* InAl3P3Sb (space group #25): SG4 volume of the unit cell 187.5 Å³, number of formula units Z 1, volume per atom 23.44 Å³
* Lu2S (space group P63mc): DFT (PBEsol) cell volume V 135.2 Å³, number of atoms in the cell 6, volume per atom 22.54 Å³